Calculated properties

Ge₃₁S₃₆Se₃₃ glass
functional: r2SCAN with HSE06's shift
remark: a learned potential made the glass
refractive index at 1550 nm: 2.208

Ge₃₃Se₃₇S₃₀ glass
functional: r2SCAN with HSE06's shift
remark: a learned potential made the glass
refractive index at 1550 nm: 2.302

As₅₀Te₃₀Se₂₀ glass
functional: r2SCAN with HSE06's shift
remark: a learned potential made the glass
refractive index at 1550 nm: 3.747

Ge₃₀Te₂₆S₂₄Se₂₀ glass
functional: r2SCAN with HSE06's shift
remark: a learned potential made the glass
refractive index at 1550 nm: 2.854